Compound & Space group & Theory & Result \\
\hline
antifluorite magnesium plumbide & - & r2SCAN+D3(BJ) & cell volume V (12 atoms) 311.5 Å³; volume per atom 25.96 Å³ \\
Al$_3$Li$_2$B$_{10}$ & Cmmm, No. 65 & PBE & cell volume V (Z = 2) 252.9 Å³ \\